With DFT (r2SCAN), we obtain for ordered Ca0.5Sr0.5HfO3 (P4/mmm, #123) (remark: doubtful) a volume of the conventional unit cell of 136.5 Å³, a number of atoms in the cell of 10 and a volume per atom of 13.65 Å³.